Calculated properties

According to r2SCAN+rVV10, VMo3Se8 (space group P-6m2) (at 300 K) has a phonon frequency below which 50% of the heat is carried for a grain size of 100 nm of 84 1/cm and a phonon frequency below which 90% of the heat is carried for a grain size of 100 nm of 141 1/cm.
According to r²SCAN, RbVO3 (space group Pbcm) (at 300 K) has a phonon frequency below which 90% of the heat is carried for a grain size of 100 nm of 793 1/cm.
According to r2SCAN+U, Bi2FeInO6 (space group R3) (at 300 K) has a phonon frequency below which 50% of the heat is carried for a grain size of 100 nm of 48 1/cm and a phonon frequency below which 90% of the heat is carried for a grain size of 100 nm of 171 1/cm.
At the r²SCAN level, sodium molybdate (Na2MoO4) (space group Fd-3m) (at 300 K) shows a phonon frequency below which 50% of the heat is carried for a grain size of 100 nm of 78 1/cm and a phonon frequency below which 90% of the heat is carried for a grain size of 100 nm of 353 1/cm.
According to r²SCAN, LiMg2ReN4 (space group Pmn21) (at 300 K) has a phonon frequency below which 50% of the heat is carried for a grain size of 100 nm of 96 1/cm and a phonon frequency below which 90% of the heat is carried for a grain size of 100 nm of 236 1/cm.
At the r2SCAN+rVV10 level, SrGaAlTe4 (space group P4/nbm) (at 600 K) shows a phonon frequency below which 50% of the heat is carried for a grain size of 100 nm of 36 1/cm and a phonon frequency below which 90% of the heat is carried for a grain size of 100 nm of 88 1/cm.
At the r2SCAN+U level, FeIn2AlO6 (space group R3) (at 600 K) shows a phonon frequency below which 50% of the heat is carried for a grain size of 100 nm of 83 1/cm and a phonon frequency below which 90% of the heat is carried for a grain size of 100 nm of 168 1/cm.
At the r2SCAN+rVV10 level, NaLi2AcBi2 (space group P-3m1) (at 300 K) shows a phonon frequency below which 50% of the heat is carried for a grain size of 100 nm of 43 1/cm and a phonon frequency below which 90% of the heat is carried for a grain size of 100 nm of 74 1/cm.